DFT results

crystal	space group	case	functional	remark	result
GaTa3N4	Pm-3m	-	DFT (r2SCAN)	-	imaginary part of the interband dielectric function averaged over 800–2500 nm 39.9; spectrally averaged (700–1350 nm) volume-normalised absorption of a small nanosphere in water 1.11 μm² per μm³; spectrally averaged (400–700 nm) volume-normalised absorption of a small nanosphere in water 20.5 μm² per μm³
AcI2Br	Cmcm	-	r2SCAN+rVV10	-	exfoliation energy normalised by in-plane area 12.4 meV/Å^2; exfoliation energy E_exf 71 meV atom⁻¹; ionisation energy of the monolayer 6.69 eV; depth of the monolayer conduction band minimum below the vacuum level 3.12 eV
PdYZn	P31m	-	DFT (r2SCAN)	-	near-Fermi-level density of states (DOS, window half-width ≈ 0.4 eV) 0.623 states/eV per atom
Ag2CdGeTe3Se	Cm	-	r2SCAN+rVV10	-	energy spacing of the two uppermost valence bands 0.01 eV
Ba2Nb2O7	Cmc2_1	valence-band holes	r2SCAN + SOC	-	Seebeck coefficient at 900 K and a carrier concentration of 1e+18 cm⁻³ 786 μV K⁻¹; Seebeck coefficient at 900 K and a carrier concentration of 1e+19 cm⁻³ 587 μV K⁻¹; Seebeck coefficient at 900 K and a carrier concentration of 1e+20 cm⁻³ 388 μV K⁻¹; Seebeck coefficient at 900 K and a carrier concentration of 1e+21 cm⁻³ 184 μV K⁻¹
Ba2NpO6Zr	C2/m	-	DFT (r2SCAN)	-	shortest Zr–O bond length 2.11 Å; shortest Np–O bond length 2.24 Å; shortest Ba–O bond length 2.72 Å
Cu2O2S2Sr2Zn (101)	I4/mmm	outermost layer ZnO, subsurface S and, on the other side, outermost layer S, subsurface Cu	DFT (r2SCAN)	-	average surface energy of the two slab faces 0.83 J m⁻²; unoccupied surface-state position below the conduction band edge 0.18 eV; isotropic part of the mean tensile surface stress 1.2 N/m
Ba2In7Sn	P-4m2	-	DFT (r2SCAN)	metallic, and in good metals electrons carry most of the heat	B/G ratio 2.49; longitudinal speed of sound 3.08 km s⁻¹; shear wave velocity 1.58 km s⁻¹; mean sound velocity vm 1.76 km s⁻¹; T_Debye 168 K; amorphous limit of the lattice thermal conductivity 0.35 W/(m K)